With LDA, we obtain for Mo4CoPt2Ni [Amm2] a density of states within about 0.2 eV of the Fermi level of 1.037 states/eV per atom.
Calculations on UAg₂Na₂Te₄ [C2/m, monoclinic] with HSE yield a computed band gap of 1.12 eV.